titanium arsenide (space group P6̄m2, No. 187) by PBEsol (remark: another spin order may be lower) => total magnetization per formula unit 0.74 μ_B
perovskite potassium cobalt fluoride (space group Pm3̄m, No. 221) by PBEsol => total magnetization per formula unit 0.00 μ_B
MoAlB MAB phase (space group Cmcm) by r2SCAN+rVV10 => total magnetization per formula unit 0.00 μ_B
Nb1 Ni8 (space group I4/mmm, No. 139) by r2SCAN => total magnetization per formula unit 2.48 μ_B
LiSn (space group P2/m) by r2SCAN+rVV10 => total magnetization per formula unit 0.00 μ_B
Ca1 F6 Mg2 (space group P3̄1m, No. 162) by r2SCAN => total magnetization per formula unit 0.00 μ_B
Mn3 N1 Zn1 (space group Pm3̄m, No. 221) by revPBE (remark: not the ground state) => total magnetization per formula unit 4.58 μ_B
Ba1 Ca1 Sn1 (space group P6̄2m, No. 189) by r2SCAN => total magnetization per formula unit 0.00 μ_B
Heusler Mn₂VAl by BLYP => total magnetization per formula unit 1.99 μ_B
Dy1 P1 Pt1 (space group P6̄m2, No. 187) by r2SCAN (remark: 4f moments left out) => total magnetization per formula unit 0.00 μ_B
Lu1 Rh2 Sn1 (space group I4/mmm, No. 139) by r2SCAN => total magnetization per formula unit 0.00 μ_B
B3 K1 O9 Sr4 (space group Ama2, No. 40) by r2SCAN => total magnetization per formula unit 0.00 μ_B
actinium iodide (space group Cmcm, No. 63) by r2SCAN+rVV10 => total magnetization per formula unit 0.00 μ_B
Ta2 Ti1 (space group Fd3̄m, No. 227) by AM05 => total magnetization per formula unit 0.46 μ_B
N2 Ti1 V1 (space group P6₃/mmc, No. 194) by r2SCAN => total magnetization per formula unit 0.00 μ_B
Cl6 K1 Mn1 Sc1 (space group P312, No. 149) by TASK (remark: another spin order may be lower) => total magnetization per formula unit 5.00 μ_B